Calculated properties

orthorhombic Cu2K2Br5 (#46) by r2SCAN+rVV10 -> mean atomic volume 28.7 Å^3/atom
monoclinic Cd2K2Te2S (#12) by r2SCAN + SOC -> energy separation between the VBM and the split-off band 0.55 eV, valence-band spin splitting 0.00 meV, α (VB spin splitting) 0.00 eV Å, conduction band spin-splitting energy 0.00 meV, CB spin-splitting coefficient α 0.00 eV Å
glassy Si23.1La14.8O49.7N12.4 by r2SCAN+rVV10 (remark: a learned potential made the glass; this method failed its lab check; its conductivities tend to be low) -> thermal conductivity at 100 K from Allen-Feldman theory 0.349 W/m·K, thermal conductivity at 150 K from Allen-Feldman theory 0.467 W/m·K, thermal conductivity at 200 K from Allen-Feldman theory 0.551 W/m·K, thermal conductivity at 250 K from Allen-Feldman theory 0.612 W/m·K, thermal conductivity at 400 K from Allen-Feldman theory 0.718 W/m·K, thermal conductivity at 500 K from Allen-Feldman theory 0.756 W/m·K
orthorhombic ReLu2C2 (#62) by DFT (r2SCAN) -> Lu 5d contribution to N(EF) in states per eV per Lu atom 0.38, Lu 4f contribution to N(EF) in states per eV per Lu atom 0.005, Re 5d contribution to N(EF) in states per eV per Re atom 0.37, C 2p contribution to N(EF) in states per eV per C atom 0.12